Calculated properties

crystal	space group	functional	remark	result
Bi13O20	P23	r2SCAN	-	cell volume V (Z = 2) 1100 Å³; volume per atom 16.66 Å³
Ru<sub>2</sub>Ni<sub>3</sub>Cu<sub>2</sub>	R3m, no. 160	r2SCAN	doubtful	cell volume V (hexagonal axes, Z = 3) 250.2 Å³
Ba<sub>3</sub>Zn<sub>2</sub>As<sub>4</sub>	C2/m, no. 12	PBEsol	-	conventional cell volume (Z = 2) 486.1 Å³
AgMg<sub>2</sub>OH<sub>3</sub>	P4/mmm, no. 123	MACE-MPA-0 (machine-learned potential)	-	volume of the unit cell 81.60 Å³; number of atoms in the cell 7; volume per atom 11.66 Å³
NiMn	R-3m, no. 166	PET-OMat-S (machine-learned potential)	-	unit cell volume (hexagonal axes, Z = 3) 64.48 Å³
Ti<sub>7</sub>Pt<sub>2</sub>C<sub>6</sub>	P-3m1, no. 164	r2SCAN	-	volume of the conventional unit cell (Z = 1) 170.1 Å³
ScNiRu<sub>2</sub>Ga<sub>4</sub>	R-3m, no. 166	r2SCAN	-	unit cell volume (hexagonal axes) 350.2 Å³; number of formula units Z 3; volume per atom 14.59 Å³
Hf2Pd3Au4	C2/m	GAM	-	cell volume (Z = 2) 319.2 Å³